Simulation summary

Within r2SCAN meta-GGA, Au5PdNb2Mg4 (I4/mmm) is found to have a unit cell volume (Z = 2) of 410.3 Å³.